Calculated properties

| formula | symmetry | theory | result |
|---|---|---|---|
| SrCu2Si | P6_3/mmc | OFR2 | volume of the conventional unit cell (8 atoms) 153.6 Å³ |
| LiAgBi | P-6m2 | PBEsol | volume of the conventional unit cell 67.11 Å³; number of formula units Z 1 |
| ScSb3Se4TeS | Pm | PET-OMat-S+D3(BJ) (machine-learned potential) | volume of the conventional unit cell 264.7 Å³; number of formula units Z 1 |
| Li2RuNbO6 | P2/c | r2SCAN | volume of the conventional unit cell (Z = 2) 214.0 Å³ |
| V3NiS6 | R-3 | PBEsol | volume of the conventional unit cell (hexagonal axes) 441.9 Å³; number of atoms in the cell 30; volume per atom 14.73 Å³ |
| MgCo8Ru3 | P-3m1 | r2SCAN | volume of the conventional unit cell (Z = 1) 146.5 Å³ |
| Zr2RhCu | Fm-3m | r2SCAN | volume of the conventional unit cell 280.6 Å³; number of formula units Z 4 |
| Ba3ThRu2O9 | C2/c | r2SCAN | volume of the conventional unit cell (60 atoms) 910.2 Å³ |
| LaYB8C4 | I4/mmm | PET-OMat-S (machine-learned potential) | volume of the conventional unit cell (28 atoms) 259.4 Å³ |
| Sc2Pd12BiSb | I4/mmm | SOGGA | volume of the conventional unit cell (Z = 2) 499.0 Å³ |
| RbCu2P2S6 | P-1 | r²SCAN+rVV10 | volume of the conventional unit cell 270.1 Å³; number of atoms in the cell 11; volume per atom 24.55 Å³ |
| SrYO | C2/m | r²SCAN+rVV10 | volume of the conventional unit cell (24 atoms) 777.6 Å³; volume per atom 32.40 Å³ |
| ZrTi2Pd | P4/mmm | MS-B86bl | volume of the conventional unit cell (Z = 1) 71.01 Å³ |
| NiCu2 | Immm | PET-OMat-S (machine-learned potential) | volume of the conventional unit cell (Z = 2) 68.21 Å³ |
| HfTiO4 | P2_1/c | PBEsol | volume of the conventional unit cell 136.5 Å³; number of atoms in the cell 12 |
| Rb2NaVOF5 | I4mm | r²SCAN+U | volume of the conventional unit cell 298.4 Å³; number of formula units Z 2 |
| InGaAl2O6 | C2/c | r²SCAN+D3(BJ) | volume of the conventional unit cell 458.6 Å³; number of formula units Z 4 |
| Cr3Mo3N5 | Cm | r2SCAN | volume of the conventional unit cell 218.9 Å³; number of atoms in the cell 22; volume per atom 9.950 Å³ |
| AgBe2AlTe4 | I-42m | r²SCAN+rVV10 | volume of the conventional unit cell (Z = 2) 418.6 Å³ |
| rock-salt RbH | Fm-3m | PBEsol | volume of the conventional unit cell (Z = 4) 208.2 Å³ |
| SnGeSi4C4 | Cm | PET-MAD-S 1.6 (machine-learned potential) | volume of the conventional unit cell 260.9 Å³; number of formula units Z 2; volume per atom 13.05 Å³ |
| RbIrTeO6 | P312 | r2SCAN | volume of the conventional unit cell (Z = 1) 150.7 Å³ |
| MnFeGe2 | P21 | r2SCAN | volume of the conventional unit cell (Z = 2) 108.8 Å³; volume per atom 13.60 Å³ |
| RbNa2Bi | Pmmn | r2SCAN | volume of the conventional unit cell 308.0 Å³; number of atoms in the cell 8 |